Simulation summary

AuCu3-type PuPd3 (Pm-3m) was studied in DFT (r2SCAN), where its lowest plasmon energy ħω_pl equals 9.39 eV, its opaque-surface solar absorptance α_sol equals 54 %, its light transmittance τ_v of a 10 nm layer equals 23 % and its average interband ε₂ between 800 and 2500 nm equals 7.5.
Ca6In2N (#225) was studied in DFT (r2SCAN), where its lowest plasmon energy ħω_pl equals 1.10 eV, its above-plasmon transparency window width equals 0.00 eV, its opaque-surface solar absorptance α_sol equals 55 %, its light transmittance τ_v of a 10 nm layer equals 35 % and its average interband ε₂ between 800 and 2500 nm equals 4.0.